First-principles data

LiGeSbSe3 (P3m1) by r²SCAN+rVV10 with the gap of HSE06, with independent particles -> maximum refractive index over all polarization directions at a wavelength of 1550 nm 4.49
MoAsTe<sub>2</sub> (P-3m1) by r²SCAN+rVV10 with the gap of HSE06, with independent particles -> maximum refractive index over all polarization directions at a wavelength of 1550 nm 4.14